First-principles data

Ag2ZnIn2S5 [Cm] was studied in r2SCAN meta-GGA, where its mass that the first step gives off as S equals 3.8 %.
TlSc5S8 [C2/m] was studied in r2SCAN meta-GGA, where its mass that the first step gives off as S equals 3.3 %.
Cs2CaSc2S5 [R3m] was studied in r2SCAN+rVV10, where its mass that the first step gives off as S equals 3.8 %.